DFT results

According to r²SCAN, Rh3Y (space group R-3m) has a conventional cell volume (hexagonal axes) of 616.3 Å³ and a number of formula units Z of 9. According to r²SCAN, CaN3Ti2 (space group Pmmn) has a unit-cell volume (12 atoms) of 140.5 Å³. At the MACE-MPA-0 (machine-learned potential) level, double antiperovskite I2Li6OS shows a unit-cell volume of 703.1 Å³ and a number of formula units Z of 4. At the HSE level, AlFeO6Sc2 (space group R3) shows a volume of the conventional unit cell (hexagonal axes) of 312.3 Å³ and a number of formula units Z of 3. According to PET-MAD-S 1.6 (machine-learned potential), GeSc2Se4 (space group C2/m) has a unit cell volume of 342.8 Å³ and a number of formula units Z of 2. According to r²SCAN+rVV10, ordered MgTe0.25Se0.75 (space group R3m) has a cell volume (hexagonal axes, 24 atoms) of 666.2 Å³. At the r²SCAN+rVV10 level, CILa (space group C2/m) shows a cell volume (12 atoms) of 340.6 Å³. According to DFT-LDA, MgHg2Cd2S5 (space group Imm2) has a volume of the unit cell of 478.5 Å³ and a number of formula units Z of 2. At the r²SCAN level, Ni5AuGa4 (space group P4/mmm) shows a unit-cell volume of 123.1 Å³ and a number of atoms in the cell of 10. At the GFN1-xTB (tight binding) level, ordered In0.625Ga0.375P (space group R3m) shows a unit-cell volume (hexagonal axes, 48 atoms) of 1186 Å³. According to r²SCAN, Ca2FeO6Tc (space group P2_1/c) has a unit cell volume of 226.2 Å³ and a number of atoms in the cell of 20. According to GGA-PBEsol, AsBInP (space group Pmn2_1) has a unit cell volume (8 atoms) of 149.3 Å³. According to rVV10, Hf2Se10Sn2Ta (space group C2/m) has a cell volume (30 atoms) of 787.4 Å³. According to r²SCAN, Au3Sc4Sn (space group C2/m) has a volume of the unit cell of 327.0 Å³ and a number of formula units Z of 2. At the DFT-LDA level, Ba3La (space group P4/mmm) shows a unit cell volume (Z = 1) of 186.0 Å³. According to r²SCAN, Au3CsK2Sb2 (space group R-3m) has a volume of the unit cell (hexagonal axes) of 777.5 Å³, a number of formula units Z of 3 and a volume per atom of 32.40 Å³. At the r²SCAN level, AsInMnO5 (space group C2/c) shows a unit cell volume (32 atoms) of 429.8 Å³. At the HSE level, D03 AlCu3 shows a unit cell volume of 199.8 Å³ and a number of formula units Z of 4. At the HSE level, Ta5WMo6 (space group Immm) shows a cell volume (Z = 2) of 392.1 Å³. At the r²SCAN+rVV10 level, 1T-Te2Ti (space group P-3m1) shows a volume of the conventional unit cell of 81.85 Å³ and a number of atoms in the cell of 3. At the r²SCAN+rVV10 level, BaGaSn (space group P6_3/mmc) shows a unit cell volume of 376.0 Å³ and a number of atoms in the cell of 12. At the DFT-LDA level, Ge2O6ScTa (space group Amm2) shows a unit cell volume of 256.1 Å³ and a number of formula units Z of 2. At the r²SCAN+U level, AgNi3Fe2O4(BO3)2 (space group Pbam) shows a volume of the unit cell of 354.6 Å³, a number of atoms in the cell of 36 and a volume per atom of 9.850 Å³. At the GGA-PBE level, Ge-II shows a volume of the conventional unit cell of 76.99 Å³, a number of atoms in the cell of 4 and a volume per atom of 19.25 Å³. At the PET-MAD-S 1.6 (machine-learned potential) level, AgLiS (space group Cmcm) (remark: doubtful: it relaxed to a cell whose proportions differ from the given one's by over 8%) shows a cell volume V (12 atoms) of 229.7 Å³. At the GGA-PBEsol level, As2BiIn4 (space group P1) shows a cell volume (Z = 2) of 390.2 Å³. At the r²SCAN+rVV10 level, MgAgBi (space group P4/nmm) shows a conventional cell volume (6 atoms) of 139.3 Å³. According to r²SCAN, Nb2Ni3Si (space group P6_3/mmc) has a cell volume V of 154.1 Å³ and a number of formula units Z of 2. According to CHGNet 0.3.0 (machine-learned potential), CdMgO6Zn4 (space group R3) has a cell volume (hexagonal axes, 36 atoms) of 470.6 Å³. According to r²SCAN, Fe2GaGe2La2Si (space group P1) has a conventional cell volume (8 atoms) of 158.1 Å³ and a volume per atom of 19.76 Å³. At the r²SCAN level, BeCN2 (space group I-4m2) shows a unit cell volume of 75.60 Å³, a number of atoms in the cell of 8 and a volume per atom of 9.450 Å³. At the r²SCAN level, Na3Mn2SbO6 (space group C2/m) shows a volume of the conventional unit cell (Z = 2) of 279.1 Å³.